Simulation summary

Formula & Space group & System & observed & Theory & Remark & Energy of formation [eV per atom] \\
\hline
AuTeI & P2_1/c, no. 14 & - & - & PBE+D3 & - & -0.07 \\
CaSc4In2S8 & Pm, no. 6 & - & - & r2SCAN+rVV10 & - & -1.88 \\
Hg3Se2Br2 & C2/m, no. 12 & - & - & r2SCAN-L & - & -0.41 \\
Pt5NiAg4 & P4/mmm, no. 123 & - & - & WC & - & 0.02 \\
Y2CoGa & P21/m & - & - & r2SCAN & - & -0.34 \\
Nb2Al & I4/mmm, no. 139 & - & - & r2SCAN & - & -0.20 \\
AlAsO4 & P6_222, no. 180 & - & AlAsO4 (P3121): formation enthalpy = -1431.1 kJ/mol (298.15 K) & r2SCAN & - & -2.14 \\
chalcopyrite CuAlS2 & I-42d & - & - & r2SCAN & - & -0.97 \\
NaNCO & Cmcm, no. 63 & - & - & rVV10 & - & -0.30 \\
VRh2Ga & I4/mmm, no. 139 & - & - & RPA@PBEsol & doubtful: it includes the strain energy of another functional's geometry & -0.62 \\
C17H12O5 & P2_1, no. 4 & - & - & r2SCAN+rVV10 & - & -0.20 \\
MgZn & Pm-3m, no. 221 & - & MgZn (phase not stated): formation enthalpy = -17.6 kJ/mol & r2SCAN & - & -0.07 \\
K2FeSe2 & Ibam, no. 72 & - & - & PBEsol & - & -0.78 \\
calcite-type GaBO3 & R-3c & - & - & optB88-vdW & - & -2.32 \\
Au5B3O12 & Pccm, no. 49 & nonmagnetic calculation & - & r2SCAN & - & -0.95 \\
Ti0.25Sc0.75Rh3 & Pm-3m, no. 221 & random solid solution & - & r2SCAN & - & -0.65 \\
LiCu2Si & Fm-3m, no. 225 & - & - & r2SCAN & - & -0.21 \\
Sc5BiTe4 & Immm & - & - & r2SCAN & - & -1.21 \\
Fe9Sn & P-1, no. 2 & - & - & r2SCAN & - & 0.02 \\
La0.5Y0.5VO3 & P2_1/c, no. 14 & random solid solution & - & r2SCAN+U & - & -3.26 \\
Ra2MgB6O12 & R-3, no. 148 & - & - & r2SCAN & - & -2.84 \\
InSbS4 & I-4 & - & - & PET-OMat-S (machine-learned potential) & - & -0.23 \\
Dy2Se3 & Pnma, no. 62 & - & Dy2Se3 (phase not stated): formation enthalpy = -964 kJ/mol (direct synthesis calorimetry) & HSE06+D3 & - & -2.23 \\
AgTi3Se6 & R-3, no. 148 & - & - & r2SCAN & - & -1.15 \\